Crystal; Symmetry; Method; Result
tetragonal TaPt4; I4/m; r²SCAN; cell volume (10 atoms) 155.8 Å³
CsAu2As; Cmcm; r²SCAN; "cell volume 535.4 Å³; number of atoms in the cell 16"
BeGa2O4; P21/m; r²SCAN; "cell volume 157.2 Å³; number of atoms in the cell 14"
LaY2In3; P4/mmm; r²SCAN; "cell volume 167.5 Å³; number of formula units Z 1"
HfZrO4; P21; PET-OMAD-S (machine-learned potential); "cell volume 137.5 Å³; number of atoms in the cell 12"
rhombohedral InRhF6; R-3; PBEsol; "cell volume (hexagonal axes) 315.8 Å³; number of atoms in the cell 24"
monoclinic Sc2PdSi2; C2/m; PBEsol; cell volume (20 atoms) 337.7 Å³
tetragonal BeB2O4; P-42m; r²SCAN; cell volume (Z = 1) 47.25 Å³
orthorhombic gadolinium(III) oxide; Pnma; PBE; "cell volume 302.8 Å³; number of atoms in the cell 20"
quartz-type BAsO4; P3121; PBEsol; "cell volume 187.2 Å³; number of formula units Z 3; volume per atom 10.40 Å³"
tetragonal Al2PN; P-4m2; PET-MAD-S 1.6 (machine-learned potential); cell volume (4 atoms) 59.14 Å³
HfPdCuSn2; I-4m2; BEEF-vdW; cell volume (Z = 2) 200.1 Å³
tetragonal CaPdGa2Ge; I4mm; vdW-DF3-opt1; cell volume (10 atoms) 189.0 Å³
Cs2TlAgBr6; Fm-3m; r2SCAN0; cell volume (40 atoms) 1376 Å³
MnGa; Pm-3m; r²SCAN; "cell volume (2 atoms) 28.48 Å³; volume per atom 14.24 Å³"
tetragonal SrRuZnGa2; P4/mmm; r²SCAN; "cell volume (5 atoms) 109.8 Å³; volume per atom 21.96 Å³"
orthorhombic MgTaAu2; Pmmm; HSE06; "cell volume 69.71 Å³; number of formula units Z 1"
orthorhombic Hf2ZrMoC4; Pmmm; r²SCAN; cell volume (8 atoms) 95.95 Å³
orthorhombic CdZnSnO4; Pmc21; PBEsol; cell volume (Z = 2) 167.0 Å³
Hg4Zn4Se7Te; P3m1; PBEsol; cell volume (16 atoms) 419.4 Å³
tetragonal Li2InBS4; I-4; PET-MAD-S 1.6 (machine-learned potential); "cell volume 302.5 Å³; number of atoms in the cell 16"
Mg4Zn2Cd2TeSSe6; Cm; r²SCAN; "cell volume 840.1 Å³; number of formula units Z 2"
Li3Ce3NpS8; R-3m; r²SCAN; cell volume (hexagonal axes, 45 atoms) 1075 Å³
Ta3Ni3BP2; P-62m; PBE; cell volume (Z = 1) 112.3 Å³
tetragonal TaNb2Mo5; I4/mmm; PET-MAD-S 1.6 (machine-learned potential); "cell volume 264.2 Å³; number of formula units Z 2"
cubic NaCu3Ti4O12; Im-3; r²SCAN; "cell volume 398.0 Å³; number of atoms in the cell 40; volume per atom 9.950 Å³"
rhombohedral AgCNS; R3m; PBEsol; cell volume (hexagonal axes, Z = 3) 260.2 Å³
rhombohedral HfNbSiN; R3m; r²SCAN; "cell volume (hexagonal axes) 173.8 Å³; number of formula units Z 3"
tetragonal Ag2CdS4; I41/a; PBEsol; "cell volume 543.7 Å³; number of formula units Z 4; volume per atom 19.42 Å³"
orthorhombic Ba5Ca2Rh3; Cmc21; r²SCAN; "cell volume 1387 Å³; number of formula units Z 4; volume per atom 34.67 Å³"
TiNbAl2; Pmn21; r2SCAN-L; cell volume (8 atoms) 130.0 Å³
monoclinic Pb3STeSe; C2/m; r2SCANh; cell volume (Z = 4) 722.2 Å³